DFT results

| formula | symmetry | method | result |
|---|---|---|---|
| BaSrGa3 | Cmcm | r2SCAN | mean Bader basin volume (Ba) 34.2 Å³; mean Bader basin volume (Sr) 21.3 Å³; mean Bader basin volume (Ga) 31.2 Å³ |
| Au1 Br6 Cs1 | P$\bar{1}$ | r2SCAN+rVV10 | mean Bader basin volume (Cs) 37.2 Å³; mean Bader basin volume (Au) 21.8 Å³; mean Bader basin volume (Br) 35.0 Å³ |
| B4 Ni2 Ti1 | Immm | r2SCAN | mean Bader basin volume (Ti) 7.8 Å³; mean Bader basin volume (Ni) 9.6 Å³; mean Bader basin volume (B) 7.6 Å³ |
| Au1 Ca2 Sr2 | C2/m | r2SCAN | mean Bader basin volume (Sr) 33.4 Å³; mean Bader basin volume (Ca) 41.6 Å³; mean Bader basin volume (Au) 56.6 Å³ |
| Cu4GaSn | Cmcm | r2SCAN | mean Bader basin volume (Cu) 12.6 Å³; mean Bader basin volume (Ga) 13.8 Å³; mean Bader basin volume (Sn) 21.2 Å³ |
| Pd1 Rh2 Zr3 | Cmmm | r2SCAN | mean Bader basin volume (Zr) 13.9 Å³; mean Bader basin volume (Rh) 22.3 Å³; mean Bader basin volume (Pd) 21.5 Å³ |
| Al1 Mn1 Pt3 | C2/c | r2SCAN | mean Bader basin volume (Mn) 9.6 Å³; mean Bader basin volume (Pt) 19.6 Å³; mean Bader basin volume (Al) 5.2 Å³ |
| CsCeBr4 | Cmcm | r2SCAN+U | mean Bader basin volume (Cs) 40.9 Å³; mean Bader basin volume (Ce) 21.2 Å³; mean Bader basin volume (Br) 44.2 Å³ |
| S1 Se3 W2 | P$\bar{6}$m2 | r2SCAN+rVV10 | mean Bader basin volume (W) 13.8 Å³; mean Bader basin volume (Se) 23.5 Å³; mean Bader basin volume (S) 21.8 Å³ |
| F32 O1 Pb8 Y6 | R$\bar{3}$ | r2SCAN | mean Bader basin volume (Pb) 20.6 Å³; mean Bader basin volume (Y) 11.6 Å³; mean Bader basin volume (O) 13.1 Å³; mean Bader basin volume (F) 13.7 Å³ |
| As2 La2 Ni1 | P6$_3$/mmc | r2SCAN | mean Bader basin volume (La) 22.2 Å³; mean Bader basin volume (Ni) 16.5 Å³; mean Bader basin volume (As) 29.7 Å³ |
| Si1 Te4 Zn2 | I$\bar{4}$2m | r2SCAN+rVV10 | mean Bader basin volume (Zn) 17.0 Å³; mean Bader basin volume (Si) 16.4 Å³; mean Bader basin volume (Te) 39.5 Å³ |
| Ni1 Pt4 Zn3 | I4/mmm | r2SCAN | mean Bader basin volume (Ni) 10.2 Å³; mean Bader basin volume (Pt) 17.8 Å³; mean Bader basin volume (Zn) 10.0 Å³ |
| As5 Ge1 Sc6 | C2/m | r2SCAN | mean Bader basin volume (Sc) 11.2 Å³; mean Bader basin volume (Ge) 30.2 Å³; mean Bader basin volume (As) 29.9 Å³ |
| F1 Li5 O4 V1 | Cc | r2SCAN+U | mean Bader basin volume (Li) 3.1 Å³; mean Bader basin volume (V) 8.3 Å³; mean Bader basin volume (O) 17.1 Å³; mean Bader basin volume (F) 15.5 Å³ |
| La2 Pt3 Zn6 | P$\bar{6}$2m | r2SCAN | mean Bader basin volume (La) 20.9 Å³; mean Bader basin volume (Pt) 25.4 Å³; mean Bader basin volume (Zn) 15.3 Å³ |
| NbW2B4 | Immm | r2SCAN | mean Bader basin volume (Nb) 10.9 Å³; mean Bader basin volume (W) 13.0 Å³; mean Bader basin volume (B) 8.0 Å³ |
| La2 Ni4 P1 Si3 | P4mm | r2SCAN | mean Bader basin volume (La) 19.7 Å³; mean Bader basin volume (Ni) 13.5 Å³; mean Bader basin volume (Si) 16.2 Å³; mean Bader basin volume (P) 18.2 Å³ |
| As1 Bi2 Sc4 Te1 | P2/m | r2SCAN+rVV10 | mean Bader basin volume (Sc) 12.2 Å³; mean Bader basin volume (Bi) 39.0 Å³; mean Bader basin volume (As) 33.2 Å³; mean Bader basin volume (Te) 37.0 Å³ |
| Br4 Cs1 K1 Pd1 | Pmmm | r2SCAN+rVV10 | mean Bader basin volume (Cs) 37.0 Å³; mean Bader basin volume (K) 21.7 Å³; mean Bader basin volume (Pd) 24.0 Å³; mean Bader basin volume (Br) 38.1 Å³ |
| CrCuAu6 | P4/mmm | r2SCAN | mean Bader basin volume (Cr) 11.3 Å³; mean Bader basin volume (Cu) 11.6 Å³; mean Bader basin volume (Au) 18.3 Å³ |
| Ca2 Np1 O6 Rb1 | R3 | r2SCAN | mean Bader basin volume (Rb) 24.0 Å³; mean Bader basin volume (Ca) 12.5 Å³; mean Bader basin volume (Np) 13.7 Å³; mean Bader basin volume (O) 16.8 Å³ |
| Ag1 C1 Y2 | R$\bar{3}$m | r2SCAN | mean Bader basin volume (Y) 15.9 Å³; mean Bader basin volume (Ag) 32.4 Å³; mean Bader basin volume (C) 20.6 Å³ |
| C$_{14}$H$_{12}$CdN$_4$OS$_2$ | C2/c | r2SCAN+rVV10 | mean Bader basin volume (Cd) 15.6 Å³; mean Bader basin volume (C) 10.7 Å³; mean Bader basin volume (O) 13.9 Å³; mean Bader basin volume (N) 16.4 Å³; mean Bader basin volume (H) 5.5 Å³; mean Bader basin volume (S) 29.3 Å³ |